Simulation summary

## Zn4BeS5 (space group R3m)
PBEsol results
unit cell volume (hexagonal axes, Z = 3): 546.3 Å³
volume per atom: 18.21 Å³

## SnAu2MgS4 (space group I-4)
PET-OMAD-S (machine-learned potential) results
unit cell volume (Z = 2): 367.8 Å³

## half-Heusler RuHfSb
r2SCAN results
volume of the conventional unit cell: 248.1 Å³
number of formula units Z: 4

## Pt2K (space group P6/mmm)
PBE results
conventional cell volume: 82.74 Å³
number of atoms in the cell: 3
volume per atom: 27.58 Å³

## double perovskite WCaSr2O6 (space group P2_1/c)
r2SCAN results
volume of the conventional unit cell (Z = 2): 277.2 Å³

## EuIr2Ga2 (space group I4/mmm)
r2SCAN results
cell volume (10 atoms): 185.1 Å³

## Pd6Ca2B (space group Fm-3m)
r2SCAN results
unit-cell volume (36 atoms): 572.8 Å³
volume per atom: 15.91 Å³

## Li3Ag3F5Br (space group P3m1)
SevenNet-l3i5 (machine-learned potential) results
volume of the unit cell (Z = 1): 161.8 Å³

## black P
LDA results
volume of the unit cell: 140.1 Å³
number of atoms in the cell: 8
volume per atom: 17.51 Å³

## GaIn3Sb4 (space group P-43m)
r2SCAN results
unit-cell volume: 268.8 Å³
number of atoms in the cell: 8

## Na2Hg2CaBi2 (space group R-3m)
HISS results
unit cell volume (hexagonal axes): 635.6 Å³
number of formula units Z: 3

## La3YAl4O12 (space group Im-3m)
PBE results
unit cell volume: 434.4 Å³
number of formula units Z: 2

## InOsHf2 (space group P4/mmm)
HSE06 results
conventional cell volume: 79.08 Å³
number of atoms in the cell: 4
volume per atom: 19.77 Å³

## LaN9 (space group P-1)
r2SCAN results
unit cell volume (Z = 1): 197.4 Å³

## Sc3Gd2Rb5O10 (space group Cmcm)
r2SCAN+rVV10 results
unit cell volume: 1248 Å³
number of formula units Z: 4

## ZnCs2Ge3Se8 (space group P2_12_12_1)
SCAN results
volume of the unit cell: 1748 Å³
number of formula units Z: 4

## ZrY2Si2 (space group P4/mbm)
r2SCAN results
cell volume V: 223.5 Å³
number of formula units Z: 2
volume per atom: 22.35 Å³

## hcp Cd (space group P6_3/mmc)
r2SCAN results
unit cell volume: 44.24 Å³
number of atoms in the cell: 2
volume per atom: 22.12 Å³

## AsNO (space group I2_12_12_1)
r2SCAN results
cell volume V: 177.5 Å³
number of atoms in the cell: 12

## HgCuNaGeSSe3 (space group P1)
SevenNet-0 (machine-learned potential) results
unit cell volume: 207.6 Å³
number of formula units Z: 1

## rock-salt CaTe
PET-MAD-S 1.6 (machine-learned potential) results
volume of the unit cell (8 atoms): 260.4 Å³
volume per atom: 32.55 Å³

## Ag2Al (space group Immm)
SevenNet-l3i5 (machine-learned potential) results
volume of the unit cell: 102.2 Å³
number of atoms in the cell: 6

## Ga2S3 (space group R-3c)
revPBE+D3(BJ) results
volume of the unit cell (hexagonal axes): 534.5 Å³
number of atoms in the cell: 30

## L12 Fe3Ni (space group Pm-3m)
PET-OMat-S (machine-learned potential) results
cell volume (Z = 1): 41.79 Å³
volume per atom: 10.45 Å³